Computed values

With r2SCAN+rVV10, we obtain for a-Ge<sub>0.51</sub>Ti<sub>0.49</sub>O<sub>2</sub> (remark: a learned potential made the glass) a harmonic vibrational heat capacity per unit mass at 500 K of 0.698 J g⁻¹ K⁻¹ and a harmonic vibrational heat capacity per unit mass at 600 K of 0.728 J g⁻¹ K⁻¹.